Fr₃AuPo [P6₃/m, hexagonal] by r2SCAN+rVV10 => unscreened plasma energy of free electrons 2.18 eV, least unscreened plasma energy over polarisations 0.64 eV, lowest plasmon 1.66 eV, width of clear window above plasmon 0.44 eV, sunlight absorbed by an opaque piece 74 %, daylight through a 10 nm film 79 %
Hf3Ru2Zn [P4/mmm] by DFT-r2SCAN => unscreened plasma energy of free electrons 2.34 eV, least unscreened plasma energy over polarisations 2.24 eV, lowest plasmon 15.58 eV, sunlight absorbed by an opaque piece 45 %, daylight through a 10 nm film 20 %, width of hyperbolic range 0.00 eV
BaNi₂Zn₃ [Cmcm, orthorhombic] by DFT-r2SCAN => unscreened plasma energy of free electrons 3.01 eV, least unscreened plasma energy over polarisations 2.91 eV, lowest plasmon 11.02 eV, plasmonic quality −ε1/ε2 at 633 nm 0.57, sunlight absorbed by an opaque piece 38 %, daylight through a 10 nm film 37 %
Mg₃Pt₂Sn₂ [P6₃/mmc, hexagonal] by DFT-r2SCAN => unscreened plasma energy of free electrons 5.02 eV, least unscreened plasma energy over polarisations 3.85 eV, lowest plasmon 14.45 eV, plasmonic quality −ε1/ε2 at 633 nm 0.29, sunlight absorbed by an opaque piece 35 %, daylight through a 10 nm film 23 %
WPt₃Zn₂ [P4/mmm, tetragonal] by DFT-r2SCAN => unscreened plasma energy of free electrons 5.98 eV, least unscreened plasma energy over polarisations 5.74 eV, lowest plasmon 19.81 eV, plasmonic quality −ε1/ε2 at 633 nm 0.10, sunlight absorbed by an opaque piece 37 %, daylight through a 10 nm film 18 %
Y₄Rh₇Sn₆ [Im3̄m, cubic] by DFT-r2SCAN => unscreened plasma energy of free electrons 2.84 eV, lowest plasmon 15.11 eV, plasmonic quality −ε1/ε2 at 633 nm 0.05, sunlight absorbed by an opaque piece 46 %, daylight through a 10 nm film 25 %, mean interband ε2 from 800 to 2500 nm 27
Ba₃Al₂SnSi [Imm2, orthorhombic] by DFT-r2SCAN => unscreened plasma energy of free electrons 1.99 eV, least unscreened plasma energy over polarisations 0.60 eV, lowest plasmon 10.40 eV, sunlight absorbed by an opaque piece 59 %, daylight through a 10 nm film 32 %, width of hyperbolic range 0.23 eV
Li₂NiAl₈ [P4/mmm, tetragonal] by DFT-r2SCAN => unscreened plasma energy of free electrons 6.04 eV, least unscreened plasma energy over polarisations 5.26 eV, lowest plasmon 15.40 eV, plasmonic quality −ε1/ε2 at 633 nm 0.64, sunlight absorbed by an opaque piece 26 %, daylight through a 10 nm film 14 %
La₂Pt₄Zn₃In [P4̄m2, tetragonal] by DFT-r2SCAN => unscreened plasma energy of free electrons 4.34 eV, least unscreened plasma energy over polarisations 3.93 eV, lowest plasmon 11.18 eV, plasmonic quality −ε1/ε2 at 633 nm 0.47, sunlight absorbed by an opaque piece 37 %, daylight through a 10 nm film 37 %
Ba₆Pt₂NBr₃ [C2/m, monoclinic] by r2SCAN+rVV10 => unscreened plasma energy of free electrons 1.07 eV, least unscreened plasma energy over polarisations 0.96 eV, lowest plasmon 0.99 eV, width of clear window above plasmon 0.00 eV, sunlight absorbed by an opaque piece 77 %, daylight through a 10 nm film 75 %
La₃Ge₄Si₂ [C2/m, monoclinic] by DFT-r2SCAN => unscreened plasma energy of free electrons 4.89 eV, least unscreened plasma energy over polarisations 3.37 eV, lowest plasmon 13.70 eV, plasmonic quality −ε1/ε2 at 633 nm 0.62, sunlight absorbed by an opaque piece 37 %, daylight through a 10 nm film 28 %
Ca2Ag2Ge [C2/m] by DFT-r2SCAN => unscreened plasma energy of free electrons 3.35 eV, least unscreened plasma energy over polarisations 2.28 eV, lowest plasmon 11.06 eV, plasmonic quality −ε1/ε2 at 633 nm 0.12, sunlight absorbed by an opaque piece 44 %, daylight through a 10 nm film 34 %